Simulation summary

- ZnCu2SiTe2Se2 [No. 5]: DFT (r2SCAN) volume of the conventional unit cell (Z = 2) 380.0 Å³
- NiSc2 [No. 140]: DFT (r2SCAN) volume of the conventional unit cell 227.5 Å³, number of formula units Z 4